Computed values

r²SCAN predicts that Nb₂B₃ [Cmcm, no. 63] has a dω_max/dP of 4.0 cm-1/GPa, a Grüneisen parameter γi of the highest-wavenumber mode of 1.46, a minimum phonon Gruneisen parameter with a low-frequency cutoff of 50 cm-1 of 1.15 and a bulk modulus (K) of 286 GPa.
r²SCAN predicts that CaRh₂P₂ [I4/mmm, no. 139] has a dω_max/dP of 10.4 cm-1/GPa, a Grüneisen parameter γi of the highest-wavenumber mode of 3.79, a minimum phonon Gruneisen parameter with a low-frequency cutoff of 50 cm-1 of 1.76 and a bulk modulus (K) of 146 GPa.
r²SCAN predicts that NiRh₂S₄ [Fd3̄m, no. 227] has a dω_max/dP of 10.9 cm-1/GPa, a Grüneisen parameter γi of the highest-wavenumber mode of 2.90 and a bulk modulus (K) of 99 GPa.
r²SCAN predicts that LaNi₂P₂ [I4/mmm, no. 139] has a dω_max/dP of 3.9 cm-1/GPa, a Grüneisen parameter γi of the highest-wavenumber mode of 1.18 and a bulk modulus (K) of 98 GPa.
r²SCAN gives cuprostibite (Cu₂Sb) a dω_max/dP of 3.3 cm-1/GPa, a Grüneisen parameter γi of the highest-wavenumber mode of 1.73, a minimum phonon Gruneisen parameter with a low-frequency cutoff of 50 cm-1 of 1.5 and a bulk modulus (K) of 101 GPa.
r²SCAN gives Ho₂OSeF₂ [P6₃/m, no. 176] a dω_max/dP of 3.9 cm-1/GPa, a Grüneisen parameter γi of the highest-wavenumber mode of 0.71, a minimum phonon Gruneisen parameter with a low-frequency cutoff of 50 cm-1 of 0.6 and a bulk modulus (K) of 102 GPa.
r2SCAN+rVV10 predicts that NbTe₄ [P4/mcc, no. 124] has a dω_max/dP of 2.9 cm-1/GPa, a Grüneisen parameter γi of the highest-wavenumber mode of 0.55, a minimum phonon Gruneisen parameter with a low-frequency cutoff of 50 cm-1 of -0.3 and a bulk modulus (K) of 42 GPa.
r²SCAN predicts that antiperovskite Co₃CuN has a dω_max/dP of 5.5 cm-1/GPa, a Grüneisen parameter γi of the highest-wavenumber mode of 1.75, a minimum phonon Gruneisen parameter with a low-frequency cutoff of 50 cm-1 of 1.3 and a bulk modulus (K) of 214 GPa.
r²SCAN gives HfCr₂ [Fd3̄m, no. 227] a dω_max/dP of 7.0 cm-1/GPa, a Grüneisen parameter γi of the highest-wavenumber mode of 1.31, a minimum phonon Gruneisen parameter with a low-frequency cutoff of 50 cm-1 of 1.31 and a bulk modulus (K) of 62 GPa.